Computed values

Task: estimate the r2SCAN result for Lu3Cd on amorphous Al2O3 (remark: a learned potential made the glass; this method failed a lab check: effective work function on HfO₂).
Answer: effective metal work function 3.450 eV

Task: estimate the r2SCAN result for the (10-10) surface of Sr3Ga3TaSi2O14 [P321] (against: SiC).
Answer: E_vac − E_VBM (semilocal DFT) 7.23 eV and depth of the conduction band minimum below the vacuum level in semilocal DFT 2.54 eV

Task: estimate the r2SCAN with spin–orbit coupling result for hexagonal Pd2Ge [#189] (remark: The undoped crystal's own electrons and holes change the coefficient by 10 μV/K or more up to 10²¹ per cm³ at 300 K, up to 10²¹ at 600 K and up to 10²¹ at 900 K, and the second set's often at heavier doping and lower temperature too. Those values hang on the overlap, and on giving electrons and holes the same relaxation time. HSE06 gives these bands no gap).
Answer: undoped Seebeck coefficient at 300 K in the density-of-states scattering model -4 μV/K, undoped Seebeck coefficient at 600 K in the density-of-states scattering model -8 μV/K and undoped Seebeck coefficient at 900 K in the density-of-states scattering model -12 μV/K

Q: What does r2SCAN give for RbBS2O8 [P4/ncc]?
A: The energy above hull (E_hull) is 0.0 meV per atom, the cohesive energy (E_coh) is 4.77 eV atom⁻¹ and the mass per unit volume is 2.96 g/cm^3.